Computed values

Crystal; Symmetry; Case; Theory; Remark; Result
double perovskite Ba₂O₆ScTa; Fm3̄m; conduction-band electrons; r²SCAN + SOC; -; "Seebeck coefficient at 300 K (doping 1e+18 per cm³) -538 μV/K; Seebeck coefficient at 300 K (doping 1e+19 per cm³) -343 μV/K; Seebeck coefficient at 300 K (doping 1e+20 per cm³) -170 μV/K; Seebeck coefficient at 300 K (doping 1e+21 per cm³) -69 μV/K"
HfLaO₆Sb; P312; -; DFT-LDA; -; mean electron mass 0.52 electron masses
ZrMnNiAl5; I4mm; -; r²SCAN; -; "Curie temperature 555 K; mean field temperature 717 K; Curie Weiss temperature 717 K; magnon bandwidth 151 meV"
Ba3Au4Zn2; C2/m; -; r²SCAN; -; "colour CIELAB (L*) 77; colour CIELAB (a*) 1; colour CIELAB (b*) 5; colour CIELAB (C*) 5"
Te₈V₅; C2/m; (0 0 1) face, a half layer of V termination above Te; r²SCAN+rVV10; -; tensile surface stress averaged over directions 0.0 N/m
BaMg₃Sn₂; C2/m; -; r²SCAN; -; "vibrational free energy (50 K) 25 meV/atom; vibrational free energy (100 K) 19 meV/atom; vibrational free energy (200 K) -5 meV/atom; vibrational free energy (298 K) -40 meV/atom; vibrational free energy (600 K) -191 meV/atom; vibrational free energy (1000 K) -452 meV/atom"
Pt₂Se₃V; P2₁/m; -; r²SCAN+rVV10; -; "nearest neighbours (Pt–Se) 2.43 Å; nearest neighbours (V–Se) 2.44 Å"
La2Ir3CuGa4; P-4m2; -2% biaxial strain in the (110) plane; r²SCAN; doubtful; energy relative to the unstrained cell 2.087 meV/atom
AgRhS2; P3m1; -; r²SCAN; -; "electron mass (in the ab plane) 0.33 m_e; electron mass (along c) 0.35 m_e"
B₃Mo₃Pt; Cmcm; -; r²SCAN; -; volume 11.2 Å³ per atom
ordered Hf₀.₅Zr₀.₅O₂; I4̄m2; +1.5% equibiaxial strain in (001), other strain components zero; r²SCAN; -; "energy relative to the unstrained cell 8.493 meV/atom; mean in-plane stress, positive in tension 6.536 GPa"
LaSb₂Zr; R3̄m; -; r²SCAN+rVV10; -; "reflectance (450 nm) 41 %; reflectance (550 nm) 40 %; reflectance (633 nm) 40 %; reflectance (650 nm) 41 %"